Formula  Space group  Functional  Result
Pm-3m Pd3Sn(100) on P-4m2 InGaAs2(100) [zincblende (110)]  -  r²SCAN+rVV10  closest atomic contact across the interface 2.45 Å; interfacial dipole shift 0.417 eV
HgIn4SnS8  R3m  DFT-r2SCAN  N(E_F) 0.24 per eV per atom
orthorhombic B3ScV  Cmcm  DFT-r2SCAN  avg. Bader vol. (Sc) 8.7 Å³; avg. Bader vol. (V) 9.8 Å³; avg. Bader vol. (B) 9.8 Å³
yttrium disilicide (10-10) (P6/mmm) grown on copper(100) (Fm-3m), coincidence cell 3  -  r²SCAN+rVV10  work of separation 2.85 J/m2; closest atomic contact across the interface 2.23 Å; contact potential difference Φ(YSi2) − Φ(Cu) 0.0305 eV